First-principles data

PBEsol+DMFT gives Sn₄CuNi (P4/mmm, tetragonal) an electronic specific heat coefficient of 4.740 mJ/(mol K²).
PBEsol+DMFT predicts that SnNi₂Ba₂SbGe₄ (Amm2, orthorhombic) (lattice fixed to that of Ba₂Pt₂SnSbGe₄) has an electronic specific heat coefficient of 10.80 mJ/(mol K²).
PBEsol+DMFT gives MoTiCN (P31m, trigonal) an electronic specific heat coefficient of 4.956 mJ/(mol K²).
PBEsol+DMFT gives InCo₂Zr (Fm3̄m, cubic) an electronic specific heat coefficient of 30.008 mJ/(mol K²).